| Formula | Symmetry | Functional | Result |
|---|---|---|---|
| Ba5P2OS | Cmc21 | r²SCAN+rVV10 | P<sub>s</sub> 21.0 μC/cm2; switching energy barrier ΔE (upper limit) 44.6 meV/atom; upper bound on the polar well depth 44.6 meV/atom; upper bound on the theoretical polarization switching field 28.4 MV/cm; energy of the nonpolar reference structure relative to the polar phase 44.6 meV/atom |
| ordered Cd<sub>0.5</sub>Zn<sub>0.5</sub>Se | P3m1 | r²SCAN+rVV10 | P<sub>s</sub> 55.9 μC/cm2; switching energy barrier ΔE (upper limit) 174 meV/atom; upper bound on the polar well depth 174 meV/atom; upper bound on the theoretical polarization switching field 39.1 MV/cm; energy of the nonpolar reference structure relative to the polar phase 174 meV/atom |
| GaAl<sub>2</sub>VO<sub>6</sub> | R3 | r²SCAN+U | P<sub>s</sub> 124 μC/cm2; switching energy barrier ΔE (upper limit) 262 meV/atom |